Calculated properties

- strontium europium rhodium oxide (Sr₃EuRhO₆) (R3̄c, No. 167), at 600 K: r2SCAN meta-GGA frequency below which phonons contribute 50% of κL 64 cm^-1, frequency below which phonons contribute 90% of κL 180 cm^-1